Computed values

According to LDA, triclinic Bi2Sb2STe5 (P1, no. 1) has a cell volume V of 303.5 Å³ and a number of formula units Z of 1.

At the Stillinger-Weber (force field) level, Cd3Zn2STe4 (R3m) shows a cell volume V (hexagonal axes, 30 atoms) of 885.2 Å³.